Computed values

DFT-r2SCAN run on B1 Gd1 O3 (space group C2/c) finished: heat of formation = -3.31 eV per atom
DFT-r2SCAN run on Mn3 Ta2 Zr2 (space group I4/mmm) finished: heat of formation = 0.00 eV per atom
DFT-r2SCAN run on C1 O1 Ti2 (space group I4_1/amd) finished: heat of formation = -1.93 eV per atom
DFT-r2SCAN run on Ag1 Au3 Sc4 (space group R-3m) finished: heat of formation = -0.72 eV per atom
PET-MAD-S 1.6 (machine-learned potential) run on Hf4 S1 Te5 (space group C2/m) finished: heat of formation = -1.01 eV per atom
DFT-r2SCAN run on Co1 S2 Zn1 (space group P-4m2) finished: heat of formation = -0.74 eV per atom
DFT (LDA) run on LaScZn2 (space group P4/mmm) (remark: doubtful: it includes the strain energy of another functional's geometry) finished: heat of formation = -0.30 eV per atom
r²SCAN+rVV10 run on MgBi (space group C2/m) finished: heat of formation = -0.15 eV per atom
r²SCAN+rVV10 run on Ag5 Cl6 Fr1 (space group C2/m) finished: heat of formation = -0.88 eV per atom
r²SCAN+SOC run on Ag3 As1 (space group Pm-3m) finished: heat of formation = 0.32 eV per atom
r²SCAN+U run on Cl11 Cs1 Pu2 (space group Ibam) finished: heat of formation = -1.70 eV per atom
DFT-r2SCAN run on Co3CuAl4 (space group Im-3m) finished: heat of formation = -0.45 eV per atom
r²SCAN+rVV10 run on F8 Np1 Sn2 (space group C2/m) finished: heat of formation = -3.13 eV per atom
revPBE+D3 run on rock-salt YbS finished: heat of formation = -2.31 eV per atom [expt.: formation enthalpy -97.9 kcal/mol, or -2.12 eV/atom (298 K)]
PET-MAD-S 1.6 (machine-learned potential) run on F1 H2 Mg1 Rb1 (space group P4/mmm) finished: heat of formation = -1.38 eV per atom
revTPSS run on SnPtGe (space group F-43m) finished: heat of formation = -0.36 eV per atom
r²SCAN+rVV10 run on Cl4 K2 Te1 (space group I4/mmm) finished: heat of formation = -1.58 eV per atom
DFT-r2SCAN run on Al1 La1 O6 Pt1 (space group P312) finished: heat of formation = -2.11 eV per atom
r²SCAN+rVV10 run on Ga2 Te6 Zn3 (space group C2) finished: heat of formation = -0.47 eV per atom
r²SCAN+U run on F2 O1 V1 (space group Cc) finished: heat of formation = -2.86 eV per atom
r²SCAN+D3(BJ) run on O4 Sc1 Ta1 (space group P2/m), isolated sheet, 1-layer-thick film finished: heat of formation = -3.21 eV per atom
DFT-r2SCAN run on Bi2 O9 Se3 (space group Pnma) finished: heat of formation = -1.02 eV per atom [expt.: Bi2 O9 Se3 (phase not stated): formation enthalpy -1401.8 kJ/mol, or -1.0378 eV/atom (298.15 K, solution calorimetry)]
DFT-r2SCAN run on Hf1 Rh2 Ti1 (space group P4/mmm) finished: heat of formation = -0.81 eV per atom
r²SCAN+rVV10 run on Rb2Hg3Br8 (space group C2/m) finished: heat of formation = -0.97 eV per atom
DFT-r2SCAN run on B2 RuAl (space group Pm-3m) finished: heat of formation = -0.71 eV per atom [expt.: formation enthalpy -120 kJ/mol]
DFT-HSE06 run on Mg3In2S6 (space group C2/m) finished: heat of formation = -1.11 eV per atom
DFT-PBEsol run on Ag1 Li1 (space group Fd-3m) finished: heat of formation = -0.14 eV per atom
r²SCAN+U run on Cl6 Pu1 Tl1 V1 (space group P-31c) finished: heat of formation = -1.88 eV per atom
DFT-r2SCAN run on MnNi5Zn6 (space group Immm) finished: heat of formation = -0.23 eV per atom
r²SCAN+rVV10 run on Mn2 S4 V1 (space group Cm) finished: heat of formation = -1.07 eV per atom
DFT-r2SCAN run on Er1 Ge2 Ni1 (space group Cmcm) finished: heat of formation = -0.72 eV per atom
DFT-r2SCAN run on Pt2 S1 Se4 Te1 W1 (space group Cm) finished: heat of formation = -0.28 eV per atom